Computed values

[DFT-r2SCAN] Cu5AlP (P4/mmm, No. 123), substitutional Se impurity at the P site, 1 of 4 replaced: a = 3.767 Å, cell parameter along the c axis = 6.412 Å, avg. dopant–NN distance (8 neighbors) = 2.457 Å, ΔV/V (per-atom volumes) = 2.340 %
[DFT-r2SCAN] PbZrO3 (I4/m, No. 87), pressurized to 5 GPa: a = 12.49 Å, cell parameter along the c axis = 3.969 Å, mass density = 7.434 g/cm³, average nearest-neighbor distance = 2.022 Å, average Zr-site bond length (6 nearest neighbors) = 2.128 Å; vs lab value: PbZrO3 (Pbam) at ambient pressure: density = 8.3 g/cm³
[PBE0] CrS (C2/c): a = 3.941 Å, unit-cell parameter b = 5.895 Å, cell parameter along the c axis = 6.197 Å, β = 104.02 °
[DFT-r2SCAN] InBi2 (P6/mmm): a = 5.723 Å, cell parameter along the c axis = 3.315 Å, mass density = 9.409 g/cm³, average nearest-neighbor distance = 3.308 Å, shortest Bi nearest-neighbour distance = 3.304 Å, maximum first-shell bond length around bismuth = 3.696 Å